DFT results

r2SCAN+U predicts that Mn2PaTaO8 in Imm2 has a net magnetic moment μ of 0.67 μB per atom.
DFT-r2SCAN predicts that Cd2URuO8 in Cmmm has a DOS at the Fermi level (SOC included) of 0.16 per eV per atom.
DFT-PBEsol predicts that MgIr3 in Imm2 has a mean atomic volume of 14.2 Å^3/atom.
r2SCAN+rVV10 predicts that P6/mmm NbAu2(11-20) on I41/amd HfSiO4(101) (remark: this method failed a lab check: work of separation) has a work per unit area to separate the interface into two free surfaces of 1.61 J m⁻².
DFT-r2SCAN predicts that CdBeS2 in Pna21 (calculated at 300 K) has an a-axis lattice thermal conductivity of a single 100 nm grain of 2.7 W/m·K, a κ_L along b in a single 100 nm grain of 3.1 W/m·K and a lattice thermal conductivity κ_L of an individual 100 nm crystallite along the c axis of 3.0 W/m·K.
r2SCAN+U gives NaLiMnO3 in C2/m an E_form of -2.02 eV per atom.
r2SCAN and r2SCAN+rVV10 gives W3MoSe4S4 in P3m1 a low-frequency dielectric constant of 11.7.
HSE06+D3(BJ) gives IO2F in Cc ((010) plane strained biaxially by +3%, remaining dimensions unchanged) (remark: doubtful: it relaxed to a cell whose proportions differ from the given one's by over 8%) a lowest zone-centre optic mode frequency (negative when imaginary) of 76.83 cm⁻¹.
DFT-r2SCAN predicts that K3CdNp2O9 in P-3m1 has a DOS at the Fermi level (SOC included) of 0.74 per eV per atom.
DFT-PBEsol predicts that SrCaPb2TeSe3 in Pm has a bulk modulus of 48 GPa.
HSEsol gives a (100)-oriented AlSiP3 surface in Pnma (11.7 Å thick) (remark: doubtful: the cells may differ in a second way, such as a distortion that only some of them made, so their differences needn't come from the stated change) a surface EA of 4.94 eV.
DFT-r2SCAN predicts that HfAlB4 in Immm has a 5d-projected electron count per Hf site in the occupied bands of 3.1, an E_F-referenced center of mass of the occupied Hf 5d partial DOS of -4.12 eV, a 3p-projected electron count per Al site in the occupied bands of 1.4, an E_F-referenced center of mass of the occupied Al 3p partial DOS of -7.36 eV, a 2p-projected electron count per B site in the occupied bands of 2.6 and an E_F-referenced center of mass of the occupied B 2p partial DOS of -5.27 eV.
PET-OMAD-S (machine-learned potential) predicts that NaLiTa2S4 in P-3m1 has a mean atomic volume of 16.3 Å^3/atom.
r2SCAN+rVV10 gives C11H15N5S in P-1 a second-order elastic constant C44 of 4.9 GPa, a second-order elastic constant C55 of 4.6 GPa, a second-order elastic constant C66 of 8.6 GPa, a second-order elastic constant C14 of 2.3 GPa, a second-order elastic constant C15 of 2.1 GPa and a second-order elastic constant C16 of -1.2 GPa.
DFT-r2SCAN predicts that Sc2RuAl4Ge2 in I4/mmm has a CIELAB lightness L* of 73, a CIE a* of -1, a CIELAB yellow-blue coordinate b* of 0.00 and a CIE 1976 a,b chroma of 1.
r2SCAN with HSE06 band edges gives a Cl_{O} center in rutile SnO2 (remark: further charges may be stable) an E(+/0) - E_VBM of 2.82 eV and an E_CBM - E(+/0) of 0.03 eV. Experimentally, SnO2 (rutile, P42/mnm) has a defect level below the conduction band of 0.12 eV (for Cl, donor).
r2SCAN+U gives Co2FeF6 in C2/m a hull distance of 31 meV per atom and a volumetric mass density of 4.53 g/cm3.
r2SCAN+U gives KPu(PO4)2 in C2/m a hull distance of 67 meV per atom and a volumetric mass density of 4.12 g/cm3.
DFT-r2SCAN gives Na6Pb3P4S16 in R3m (remark: signs depend on the cell's orientation) a d22 coefficient for second-harmonic generation of -16.8 pm/V, a d33 coefficient for second-harmonic generation of -12.6 pm/V and a d31 coefficient for second-harmonic generation of -5.92 pm/V.
DFT-r2SCAN predicts that CuZn3S4 in I-42m has a net magnetic moment μ of 0.00 μB per atom.
r2SCAN+rVV10 with HSE06 band edges predicts that As vacancy in As2SO6 in P21212 (in the growth that favours it most) (remark: further charges may be stable) has an E_f(q = +1, E_F = E_VBM) of 3.33 eV, an E_f(q = 0, E_F = E_VBM) of 4.48 eV, an E_f(q = -1, E_F = E_VBM) of 5.78 eV, an E_f(q = -2, E_F = E_VBM) of 7.17 eV and an E_f(q = -3, E_F = E_VBM) of 10.21 eV.
r2SCAN+rVV10 shifted to the HSE06 gap predicts that CsTl2CaCl5 in Immm has a zero-frequency electronic refractive index of 1.80, an ion-clamped dielectric constant of 3.24, a refractive index at 589 nm of 1.84, an optical anisotropy Δn in the long-wavelength limit of 0.049, a Δn(589 nm) of 0.055 and a V-number of 28.
SCAN predicts that Ti6N in P-31m has a density of states N(E) averaged over approximately E_F ± 0.2 eV of 0.730 states/eV per atom.
DFT-PBEsol predicts that CsGaGeBrCl5 in P1 (at the lattice parameters of RbGaGeBrCl5) has a lowest zone-centre optic mode frequency (negative when imaginary) of 32.15 cm⁻¹, a mean electronic dielectric constant ε_∞ of 3.395 and a long-wavelength index of refraction (isotropic average) of 1.843.